DFT results

SnIn2BaO6 (No. 148) by DFT-PBEsol -> unit cell volume (hexagonal axes) 500.1 Å³, number of atoms in the cell 30, volume per atom 16.67 Å³
Nb11Ta7Te24 (No. 10) by rev-vdW-DF2 -> unit cell volume (42 atoms) 1001 Å³
pyrite-type GeN2 (Pa-3) by DFT (r2SCAN) -> unit cell volume (Z = 4) 102.4 Å³, volume per atom 8.530 Å³
FeCuO3 (No. 148) by HSEsol -> unit cell volume (hexagonal axes) 282.6 Å³, number of formula units Z 6
PtSc2Li (No. 225) by SevenNet-0 (machine-learned potential) -> unit cell volume (Z = 4) 289.9 Å³
Ga3AlIn3P2As5 (No. 8) by DFT-PBEsol -> unit cell volume (28 atoms) 676.5 Å³
PbRbSbBr4Cl2 (No. 5) by DFT (r2SCAN) -> unit cell volume (18 atoms) 704.3 Å³, volume per atom 39.13 Å³
Zn4CuFe3 (No. 229) by DFT-PBE (remark: not the ground state) -> unit cell volume (Z = 2) 206.6 Å³
Hf5CrSb2 (I4/mcm) by DFT (r2SCAN) -> unit cell volume (32 atoms) 666.6 Å³
SnPb2Br6 (No. 166) by rev-vdW-DF2 -> unit cell volume (hexagonal axes) 937.8 Å³, number of atoms in the cell 27, volume per atom 34.73 Å³
Ge2ZnO2Cl2 (No. 2) by r2SCAN+rVV10 -> unit cell volume (Z = 1) 121.3 Å³
InBi2Se4 (R-3m) by r2SCAN+D3(BJ) -> unit cell volume (hexagonal axes) 581.1 Å³, number of formula units Z 3
Pb2Al3MnY3 (No. 189) by DFT-PBEsol -> unit cell volume (Z = 1) 195.8 Å³
In2Nb4C3 (No. 164) by r2SCAN+rVV10 -> unit cell volume (Z = 1) 130.9 Å³, volume per atom 14.54 Å³
Ga2AgTi (No. 123) by DFT-PBEsol -> unit cell volume 62.28 Å³, number of formula units Z 1
V3GeCN (P-3m1) by DFT (r2SCAN) -> unit cell volume 131.0 Å³, number of atoms in the cell 12, volume per atom 10.92 Å³
EuKPO4 (No. 11) by r2SCAN+rVV10 -> unit cell volume (Z = 2) 218.5 Å³
stannite Cu2CdSnSe4 (I-42m) by LAK -> unit cell volume 416.2 Å³, number of atoms in the cell 16
PbPdO2 (lead palladium oxide) (No. 74) by r2SCAN+rVV10 -> unit cell volume (Z = 4) 239.4 Å³, volume per atom 14.96 Å³
ordered W0.5Mo0.5O3 (No. 160) by DFT-PBEsol -> unit cell volume (hexagonal axes, 24 atoms) 335.6 Å³
SnBaS3 (No. 62) by r2SCAN+rVV10 -> unit cell volume 488.6 Å³, number of formula units Z 4, volume per atom 24.43 Å³
NiFr2F6 (No. 225) by hybrid DFT (HSE06) -> unit cell volume 774.8 Å³, number of atoms in the cell 36
Mn2NiF6 (No. 162) by DFT (r2SCAN) -> unit cell volume (Z = 1) 107.1 Å³
PbInTiS4 (Pnma) by DFT (r2SCAN) -> unit cell volume 591.6 Å³, number of formula units Z 4, volume per atom 21.13 Å³
cubic niobium mononitride by DFT (r2SCAN) -> unit cell volume (Z = 4) 85.56 Å³, volume per atom 10.69 Å³
Fe2Pt3Co7 (C2/m) by SevenNet-l3i5 (machine-learned potential) -> unit cell volume 293.8 Å³, number of atoms in the cell 24
Cu2MnIn (Fm-3m) by HSE06+D3 -> unit cell volume 232.2 Å³, number of atoms in the cell 16
In5YLa4 (No. 123) by DFT-PBEsol -> unit cell volume (Z = 1) 286.8 Å³, volume per atom 28.68 Å³
GaMgGe (No. 189) by DFT (r2SCAN) -> unit cell volume 171.1 Å³, number of formula units Z 3, volume per atom 19.01 Å³
ScTbS3 (No. 62) by DFT (r2SCAN) -> unit cell volume 426.8 Å³, number of atoms in the cell 20, volume per atom 21.34 Å³
Ti5Zn3Mg2O15 (No. 9) by r2SCAN+U -> unit cell volume (100 atoms) 1024 Å³
Hf6CO2 (No. 162) by hybrid DFT (HSE06) -> unit cell volume 140.6 Å³, number of formula units Z 1